DFT results

According to r2SCAN+rVV10, a-Si0.67Zr0.24B0.09O1.52N0.29 (remark: a learned potential made the glass) has a harmonic lattice specific heat CV at 100 K of 0.222 J g⁻¹ K⁻¹, a harmonic lattice specific heat CV at 150 K of 0.350 J g⁻¹ K⁻¹, a harmonic lattice specific heat CV at 200 K of 0.456 J g⁻¹ K⁻¹, a harmonic lattice specific heat CV at 250 K of 0.545 J g⁻¹ K⁻¹, a harmonic lattice specific heat CV at room temperature of 0.618 J g⁻¹ K⁻¹ and a harmonic lattice specific heat CV at 400 K of 0.728 J g⁻¹ K⁻¹. At the r2SCAN meta-GGA level, Ta0.8Ni0.2 metallic glass (remark: a learned potential made the glass; some cells are partly ordered) shows a harmonic lattice specific heat CV at 100 K of 0.116 J g⁻¹ K⁻¹, a harmonic lattice specific heat CV at 150 K of 0.137 J g⁻¹ K⁻¹, a harmonic lattice specific heat CV at 200 K of 0.146 J g⁻¹ K⁻¹, a harmonic lattice specific heat CV at 250 K of 0.150 J g⁻¹ K⁻¹, a harmonic lattice specific heat CV at room temperature of 0.153 J g⁻¹ K⁻¹ and a harmonic lattice specific heat CV at 400 K of 0.156 J g⁻¹ K⁻¹. At the r2SCAN meta-GGA level, Co83Zr10Ta7 metallic glass (remark: a learned potential made the glass; some cells are partly ordered) shows a harmonic lattice specific heat CV at 100 K of 0.207 J g⁻¹ K⁻¹, a harmonic lattice specific heat CV at 150 K of 0.271 J g⁻¹ K⁻¹, a harmonic lattice specific heat CV at 200 K of 0.302 J g⁻¹ K⁻¹, a harmonic lattice specific heat CV at 250 K of 0.319 J g⁻¹ K⁻¹, a harmonic lattice specific heat CV at room temperature of 0.328 J g⁻¹ K⁻¹ and a harmonic lattice specific heat CV at 400 K of 0.339 J g⁻¹ K⁻¹. According to r2SCAN meta-GGA, amorphous Co54Fe31Hf15 (remark: a learned potential made the glass; some cells are partly ordered) has a harmonic lattice specific heat CV at 100 K of 0.192 J g⁻¹ K⁻¹, a harmonic lattice specific heat CV at 150 K of 0.252 J g⁻¹ K⁻¹, a harmonic lattice specific heat CV at 200 K of 0.281 J g⁻¹ K⁻¹, a harmonic lattice specific heat CV at 250 K of 0.296 J g⁻¹ K⁻¹, a harmonic lattice specific heat CV at room temperature of 0.306 J g⁻¹ K⁻¹ and a harmonic lattice specific heat CV at 400 K of 0.315 J g⁻¹ K⁻¹. At the r2SCAN+rVV10 level, a-Te48Si26As14Ge12 (remark: a learned potential made the glass) shows a harmonic lattice specific heat CV at 100 K of 0.186 J g⁻¹ K⁻¹, a harmonic lattice specific heat CV at 150 K of 0.223 J g⁻¹ K⁻¹, a harmonic lattice specific heat CV at 200 K of 0.243 J g⁻¹ K⁻¹, a harmonic lattice specific heat CV at 250 K of 0.256 J g⁻¹ K⁻¹, a harmonic lattice specific heat CV at room temperature of 0.264 J g⁻¹ K⁻¹ and a harmonic lattice specific heat CV at 400 K of 0.272 J g⁻¹ K⁻¹. At the r2SCAN+rVV10 level, a-Si0.7Ge0.3O2 (remark: a learned potential made the glass; the cells have voids) shows a harmonic lattice specific heat CV at 100 K of 0.243 J g⁻¹ K⁻¹, a harmonic lattice specific heat CV at 150 K of 0.370 J g⁻¹ K⁻¹, a harmonic lattice specific heat CV at 200 K of 0.474 J g⁻¹ K⁻¹, a harmonic lattice specific heat CV at 250 K of 0.561 J g⁻¹ K⁻¹, a harmonic lattice specific heat CV at room temperature of 0.633 J g⁻¹ K⁻¹ and a harmonic lattice specific heat CV at 400 K of 0.743 J g⁻¹ K⁻¹. At the r2SCAN+rVV10 level, amorphous Si29In20Te51 (remark: a learned potential made the glass) shows a harmonic lattice specific heat CV at 500 K of 0.252 J g⁻¹ K⁻¹ and a harmonic lattice specific heat CV at 600 K of 0.254 J g⁻¹ K⁻¹. According to r2SCAN+rVV10, a-Zn0.65In0.35O1.175 (remark: a learned potential made the glass) has a harmonic lattice specific heat CV at 500 K of 0.491 J g⁻¹ K⁻¹ and a harmonic lattice specific heat CV at 600 K of 0.504 J g⁻¹ K⁻¹. At the r2SCAN+rVV10 level, amorphous Ge32Sb15Te53 (remark: a learned potential made the glass) shows a harmonic lattice specific heat CV at 500 K of 0.226 J g⁻¹ K⁻¹ and a harmonic lattice specific heat CV at 600 K of 0.227 J g⁻¹ K⁻¹. At the r2SCAN+rVV10 level, a-Si0.72La0.28O0.43N0.95 (remark: a learned potential made the glass) shows a harmonic lattice specific heat CV at 500 K of 0.607 J g⁻¹ K⁻¹ and a harmonic lattice specific heat CV at 600 K of 0.642 J g⁻¹ K⁻¹. At the r2SCAN+rVV10 level, a-In0.61Zn0.39O1.305 (remark: a learned potential made the glass) shows a harmonic lattice specific heat CV at 100 K of 0.185 J g⁻¹ K⁻¹, a harmonic lattice specific heat CV at 150 K of 0.265 J g⁻¹ K⁻¹, a harmonic lattice specific heat CV at 200 K of 0.325 J g⁻¹ K⁻¹, a harmonic lattice specific heat CV at 250 K of 0.367 J g⁻¹ K⁻¹, a harmonic lattice specific heat CV at room temperature of 0.397 J g⁻¹ K⁻¹ and a harmonic lattice specific heat CV at 400 K of 0.433 J g⁻¹ K⁻¹. According to r2SCAN+rVV10, a-Se38Sb35Te27 (remark: a learned potential made the glass) has a harmonic lattice specific heat CV at 100 K of 0.187 J g⁻¹ K⁻¹, a harmonic lattice specific heat CV at 150 K of 0.210 J g⁻¹ K⁻¹, a harmonic lattice specific heat CV at 200 K of 0.219 J g⁻¹ K⁻¹, a harmonic lattice specific heat CV at 250 K of 0.224 J g⁻¹ K⁻¹, a harmonic lattice specific heat CV at room temperature of 0.226 J g⁻¹ K⁻¹ and a harmonic lattice specific heat CV at 400 K of 0.229 J g⁻¹ K⁻¹. According to r2SCAN+rVV10, a-Si0.5N0.17H0.33 (ρ = 1.855 g/cm³) (remark: a learned potential made the glass) has a harmonic lattice specific heat CV at 100 K of 0.306 J g⁻¹ K⁻¹, a harmonic lattice specific heat CV at 150 K of 0.484 J g⁻¹ K⁻¹, a harmonic lattice specific heat CV at 200 K of 0.637 J g⁻¹ K⁻¹, a harmonic lattice specific heat CV at 250 K of 0.762 J g⁻¹ K⁻¹, a harmonic lattice specific heat CV at room temperature of 0.864 J g⁻¹ K⁻¹ and a harmonic lattice specific heat CV at 400 K of 1.01 J g⁻¹ K⁻¹. According to r2SCAN+rVV10, a-ZnO-SnO2-Al2O3 (33.2 mol% SnO2 and 3.6 mol% Al2O3, balance ZnO) (remark: a learned potential made the glass) has a harmonic lattice specific heat CV at 500 K of 0.523 J g⁻¹ K⁻¹ and a harmonic lattice specific heat CV at 600 K of 0.539 J g⁻¹ K⁻¹. At the r2SCAN+rVV10 level, a-In2O3-SnO2-GeO2-ZnO (25 mol% In2O3, 23.8 mol% GeO2 and 15 mol% ZnO, balance SnO2) (remark: a learned potential made the glass) shows a harmonic lattice specific heat CV at 100 K of 0.175 J g⁻¹ K⁻¹, a harmonic lattice specific heat CV at 150 K of 0.254 J g⁻¹ K⁻¹, a harmonic lattice specific heat CV at 200 K of 0.316 J g⁻¹ K⁻¹, a harmonic lattice specific heat CV at 250 K of 0.362 J g⁻¹ K⁻¹, a harmonic lattice specific heat CV at room temperature of 0.395 J g⁻¹ K⁻¹ and a harmonic lattice specific heat CV at 400 K of 0.439 J g⁻¹ K⁻¹. According to r2SCAN+rVV10, a-Hf0.74Al0.18La0.08O1.25N0.42 (remark: a learned potential made the glass) has a harmonic lattice specific heat CV at 100 K of 0.120 J g⁻¹ K⁻¹, a harmonic lattice specific heat CV at 150 K of 0.177 J g⁻¹ K⁻¹, a harmonic lattice specific heat CV at 200 K of 0.223 J g⁻¹ K⁻¹, a harmonic lattice specific heat CV at 250 K of 0.258 J g⁻¹ K⁻¹, a harmonic lattice specific heat CV at room temperature of 0.284 J g⁻¹ K⁻¹ and a harmonic lattice specific heat CV at 400 K of 0.318 J g⁻¹ K⁻¹.